{"formula": "CuGaOS", "sg": "#14", "case": "point defect N_i", "xc": "the study of a defect (r²SCAN, against HSE06's band edges)", "defect's formation energy in mid-gap, under the growth that favours it [eV]": 3.86, "interstitial's formation energy in mid-gap, from its element [eV]": 2.83}
{"formula": "WSi2N4", "sg": "#194", "case": "point defect C_N", "xc": "the study of a defect (r²SCAN+rVV10, against HSE06's band edges)", "defect's formation energy in mid-gap, under the growth that favours it [eV]": 1.33}
{"formula": "MgHgTe2", "sg": "R3m", "case": "As on Te's site", "xc": "the study of a defect (r²SCAN+rVV10, against HSE06's band edges)", "defect's formation energy in mid-gap, under the growth that favours it [eV]": 0.70, "defect's formation energy in mid-gap on its cheapest site, under the growth that favours it [eV]": 0.70}
{"formula": "Ag3Cu3P2S8", "sg": "P1", "case": "W on Ag's site", "xc": "the study of a defect (r²SCAN, against HSE06's band edges)", "defect's formation energy in mid-gap, under the growth that favours it [eV]": 4.01}
{"formula": "ordered BeGeAs1.5P0.5", "sg": "#5", "case": "point defect Zn_Ge", "xc": "the study of a defect (r²SCAN, against HSE06's band edges)", "defect's formation energy in mid-gap, under the growth that favours it [eV]": 0.60, "defect's formation energy in mid-gap on its cheapest site, under the growth that favours it [eV]": 0.60}
{"formula": "BaSn2S3", "sg": "#11", "case": "point defect O_i", "xc": "the study of a defect (r²SCAN+rVV10, against HSE06's band edges)", "defect's formation energy in mid-gap, under the growth that favours it [eV]": 0.90, "interstitial's formation energy in mid-gap, from its element [eV]": -1.85}
{"formula": "ordered AlSb0.125As0.875", "sg": "#216", "case": "point defect Zn_Al", "xc": "the study of a defect (r²SCAN, against HSE06's band edges, with one trapped carrier's self-interaction removed)", "defect's formation energy in mid-gap, under the growth that favours it [eV]": 0.48, "defect's formation energy in mid-gap on its cheapest site, under the growth that favours it [eV]": 0.39}
{"formula": "chalcopyrite ZnSiAs2", "case": "point defect H_i", "xc": "the study of a defect (r²SCAN, against HSE06's band edges)", "defect's formation energy in mid-gap, under the growth that favours it [eV]": 1.92}
{"formula": "ZrSn2O6", "sg": "#162", "case": "point defect Al_i", "xc": "the study of a defect (r²SCAN, against HSE06's band edges, with one trapped carrier's self-interaction removed)", "defect's formation energy in mid-gap, under the growth that favours it [eV]": -1.31, "interstitial's formation energy in mid-gap, from its element [eV]": -5.37}
{"formula": "Ge2SiSe6", "sg": "#15", "case": "point defect Fe_Si", "xc": "the study of a defect (r²SCAN+rVV10, against HSE06's band edges)", "defect's formation energy in mid-gap, under the growth that favours it [eV]": 0.59, "defect's formation energy in mid-gap on its cheapest site, under the growth that favours it [eV]": 0.59}
{"formula": "CuGa5S8", "sg": "#216", "case": "point defect P_S", "xc": "the study of a defect (r²SCAN, against HSE06's band edges)", "defect's formation energy in mid-gap, under the growth that favours it [eV]": 1.06}
{"formula": "HoSeBr", "sg": "Pmmn", "case": "interstitial H", "xc": "the study of a defect (r²SCAN+rVV10, against HSE06's band edges)", "defect's formation energy in mid-gap, under the growth that favours it [eV]": 1.81}
{"formula": "NaSmS2", "sg": "#166", "case": "point defect P_S", "xc": "the study of a defect (r²SCAN+rVV10, against HSE06's band edges)", "defect's formation energy in mid-gap, under the growth that favours it [eV]": 1.33}
{"formula": "Hg2ZnSe3", "sg": "#9", "case": "point defect H_i", "xc": "the study of a defect (r²SCAN+rVV10, against HSE06's band edges)", "defect's formation energy in mid-gap, under the growth that favours it [eV]": 0.95}
{"formula": "8H-SiC", "sg": "P63mc", "case": "B on C's site", "xc": "the study of a defect (r²SCAN, against HSE06's band edges)", "defect's formation energy in mid-gap, under the growth that favours it [eV]": 1.61}
{"formula": "LaCO", "sg": "#12", "case": "point defect B_C", "xc": "the study of a defect (r²SCAN+rVV10, against HSE06's band edges)", "defect's formation energy in mid-gap, under the growth that favours it [eV]": 0.66}